DFT results

B20 CoSi was studied in GFN1-xTB (tight binding), where its minimum optical phonon frequency ω<sub>min</sub> at the Γ point (imaginary modes negative) equals 166.8 1/cm.

Within DFT (r2SCAN), Ba<sub>2</sub>AgGa<sub>3</sub>Al<sub>4</sub> (P-4m2) is found to have an electron occupation of the 5p subshell per barium atom of 5.9, a barycentre of the filled part of the Ba 5p band referenced to the Fermi energy of -13.42 eV, an electron occupation of the 4d subshell per silver atom of 9.8, a barycentre of the filled part of the Ag 4d band referenced to the Fermi energy of -5.30 eV, an electron occupation of the 4s subshell per gallium atom of 1.1 and a barycentre of the filled part of the Ga 4s band referenced to the Fermi energy of -6.50 eV.